Simulation summary

V<sub>3</sub>O<sub>4</sub> (space group I4<sub>1</sub>md), transition: Néel / HSE06 fit to orders / mean-field Néel temperature T_N from HSE06 energy mapping: 672 K / Curie-Weiss temperature from HSE06 energy mapping: -234 K / spin-wave bandwidth (HSE06, total-energy mapping): 193 meV / HSE06 magnon velocity v<sub>m</sub> by the energy-mapping method: 10.1 km/s